{"compound": "Sr₂Pd₃PtSn₄", "space_group": "P4̄m2", "method": "r²SCAN", "reflectance (450 nm) [%]": 45, "reflectance (550 nm) [%]": 62, "reflectance (633 nm) [%]": 70, "reflectance (650 nm) [%]": 71}
{"compound": "Be2GeSiAs4", "space_group": "I-4", "system": "Ge vacancy, in the growth that favours it most", "method": "r²SCAN with HSE06 band edges", "formation energy with Fermi level at valence band top (charge +2) [eV]": 2.27, "formation energy with Fermi level at valence band top (charge +1) [eV]": 2.15, "formation energy with Fermi level at valence band top (charge 0) [eV]": 2.51, "formation energy with Fermi level at valence band top (charge -1) [eV]": 3.78, "formation energy with Fermi level at valence band top (charge -2) [eV]": 4.76, "formation energy with Fermi level at valence band top (charge -3) [eV]": 6.08}
{"compound": "Cs2LaInBr6", "space_group": "P21/c", "method": "r²SCAN+rVV10", "quadrupole coupling size (La) [MHz]": 12.1, "highest NQR line (La) [MHz]": 2.48, "field gradient Vzz (In) [×10²¹ V/m²]": 1.62, "field gradient's asymmetry (In)": 0.31, "quadrupole coupling size (In) [MHz]": 30.3, "highest NQR line (In) [MHz]": 5.01}
{"compound": "Ag₂ZnGa₃", "space_group": "Pmm2", "method": "r²SCAN", "field gradient Vzz (Zn) [×10²¹ V/m²]": -2.87, "field gradient's asymmetry (Zn)": 0.16, "quadrupole coupling size (Zn) [MHz]": 8.45, "highest NQR line (Zn) [MHz]": 2.52}
{"compound": "wurtzite GaN", "space_group": "P6₃mc", "system": "In–P defect pair (In(Ga)–P(N))", "method": "HSE06", "binding energy (positive if they attract) (Fermi level at the valence band's top) [eV]": -0.07, "binding energy (positive if they attract) (Fermi level at mid-gap) [eV]": -0.23, "binding energy (positive if they attract) (Fermi level at the conduction band's bottom) [eV]": -0.23, "binding energy (positive if they attract) (between neutral defects) [eV]": -0.23}
{"compound": "ThTaN3", "space_group": "Pm-3m", "method": "HSE06", "theoretical least direct gap [eV]": 0.90, "theoretical band gap with spin-orbit coupling [eV]": 0.60, "theoretical least direct gap with spin-orbit coupling [eV]": 0.60}
{"compound": "C₈H₈O₂", "space_group": "P2₁/c", "system": "vacancy on the H sublattice, 4e site (0.39, 0.67, 0.68), in equilibrium with the decomposition products of the host", "method": "r²SCAN+rVV10 with HSE06 band edges", "formation energy with Fermi level at valence band top (charge +1) [eV]": 0.54, "formation energy with Fermi level at valence band top (charge 0) [eV]": 1.78, "formation energy with Fermi level at valence band top (charge -1) [eV]": 3.69}
{"compound": "AgCd₂GaS₄", "space_group": "Pmn2₁", "system": "antisite Cd on the Ag sublattice", "method": "HSE06", "remark": "further charges may be stable", "transition level above valence band (+1/0) [eV]": 2.19, "transition level below conduction band (+1/0) [eV]": 0.03}